| crystal | symmetry | case | theory | result |
|---|---|---|---|---|
| Ga2B3N5 | Cm | -0.75% biaxial strain in the (010) plane | DFT-HSE06 | calculated energy gap 4.34 eV |
| NbP | I41md | - | DFT-r2SCAN | absorptance averaged over the solar spectrum in the opaque limit 49 %; visible light transmission (VLT) through a 10 nm film 22 %; hyperbolic window width 0.00 eV; interband ε2 averaged over 800–2500 nm 27 |
| NiAu4Zn3 | P4/mmm | - | DFT-r2SCAN | intraband plasma frequency 7.34 eV; RMS Fermi velocity 9.48 ×10⁵ m/s; ρλ 9.09 ×10⁻¹⁶ Ω m²; minimum plasma frequency 7.11 eV; largest principal value of ωp 7.45 eV; ρ0λ along the best axis 8.58 ×10⁻¹⁶ Ω m² |
| C13H9FN2O4 | P21 | - | DFT-HSE06 | calculated energy gap 4.13 eV |